DFT results

r²SCAN predicts that K6Si2O7 (P2_1/c) (for T = 300 K) has a CV per unit volume of 1.93 MJ/(m³ K).
LDA+U predicts that substitutional chlorine on the sulfur site (ClS) (site 1 of 3) in Zn2SSe (Pm) (substituted fraction x = 1/6) has a calculated largest Eg near the Fermi energy of 1.442 eV and a calculated HOMO-LUMO gap of 0.000 eV.